1. In2SiS3 (P-1): r2SCAN+rVV10 highest lattice vibrational frequency 578 cm⁻¹, highest LO phonon frequency at Γ 578 cm⁻¹, mean phonon frequency 195 cm⁻¹, Debye temperature θD from the average phonon frequency 374 K, largest gap in the phonon spectrum 87 cm⁻¹, energy of zero-point lattice vibrations 36.2 meV per atom